According to r2SCAN, lanthanum nickel manganese oxide (La₂NiMn₅O₁₂) (Immm) has a total magnetic moment of 17.0 μB per formula unit.
At the r²SCAN+rVV10 level, potassium barium oxide (KBa₂O) (Cmme) shows a net magnetic moment of 0.00 μB/formula unit.
According to PBEsol, NaCl-type chromium monocarbide (remark: other calculations of this phase find no net moment) has a total magnetic moment of 0.88 μB/formula unit.
At the r2SCAN level, YMg32Rh31Si32 (Cm) shows a total spin moment of 0.00 μB per formula unit.
According to r²SCAN+D4, ZnN₂H₄Te (P2₁) has a magnetic moment of 0.00 μB/formula unit.
According to r²SCAN+rVV10, Bi₄GaB₁₁S₂₄ (P1) has a total spin moment of 0.00 μB/formula unit.
At the r²SCAN+U level, barium pyrovanadate (Ba₂V₂O₇) (P1̄) shows a net magnetic moment of 0.00 μB/formula unit.
According to r2SCAN, tetragonal strontium hafnate (I4/mcm) has a magnetic moment of 0.00 μB per formula unit.
At the PBE level, mercury tin fluoride (Hg₂SnF₆) (C2/m) shows a magnetic moment per formula unit of 0.00 μB.
At the PBEsol level, LiFe₆Si₂Ge₂ (R3m) (remark: another spin order may be lower) shows a magnetic moment per formula unit of 9.00 μB.
According to HSE06, Lu3HfV3OsB16 (Pm) has a magnetic moment of 0.71 μB per formula unit.
At the r2SCAN level, SrMoSiO6 (C2/m) shows a total magnetic moment of 0.00 μB/formula unit.
According to r2SCAN, ruthenium aluminum silicide (Ru₂AlSi) (Fm3̄m) has a total magnetic moment of 0.00 μB/formula unit.
At the r²SCAN+rVV10 level, platinum tungsten selenide (PtWSe₄) (Cm) shows a net magnetic moment per f.u. of 0.00 μB.
At the r2SCAN level, Ni5Ir (P4/mmm) shows a magnetic moment of 4.40 μB/formula unit.
According to r2SCAN, CoAl(BO₃)₂ (P2/c) has a net moment of 0.00 μB/formula unit.